compound, space group, theory, result
C5H6F6O2, P1, r²SCAN+rVV10, shortest H–O bond length 0.98 Å; shortest C–H bond length 1.09 Å; shortest C–F bond length 1.35 Å
Rh2Cm2O7, Fd-3m, r²SCAN, shortest Rh–O bond length 2.01 Å; nearest-neighbour distance d(Cm–O) 2.23 Å
Sn5Y, Cmmm, r²SCAN, shortest Sn–Sn distance 3.19 Å; shortest Y–Sn bond length 3.19 Å
V2Zr2C3, C2/m, r²SCAN, shortest V–C bond length 1.99 Å; shortest Zr–C bond length 2.26 Å
HgIn3Br3, R-3, r²SCAN+rVV10, shortest In–Br bond length 3.00 Å; shortest Hg–In bond length 3.17 Å
Ba2MgSn3, Cm, r²SCAN, shortest Mg–Sn bond length 2.79 Å; shortest Sn–Sn distance 2.91 Å; shortest Ba–Sn bond length 3.48 Å
Th3As2N2, C2/m, r²SCAN, shortest Th–N bond length 2.34 Å; shortest Th–As bond length 2.96 Å
Ga4ZnAg, P2/c, r²SCAN, shortest Zn–Ga bond length 2.65 Å; shortest Ga–Ga distance 2.67 Å; shortest Ag–Ga bond length 2.75 Å
Ti2Cu2GeSiAs2, P-4m2, r²SCAN, shortest Cu–As bond length 2.50 Å; shortest Ge–Si bond length 2.52 Å; shortest Ti–As bond length 2.67 Å
NbScYb2O6, Fm-3m, r²SCAN, shortest Nb–O bond length 1.97 Å; shortest Sc–O bond length 2.04 Å; shortest Yb–O bond length 2.83 Å
ZnCuTiHf, F-43m, r²SCAN, shortest Hf–Cu bond length 2.76 Å; shortest Hf–Zn bond length 2.76 Å; shortest Ti–Cu bond length 2.76 Å
Zr3CSb, Cmcm, r²SCAN, shortest Zr–C bond length 2.32 Å; shortest Zr–Sb bond length 2.93 Å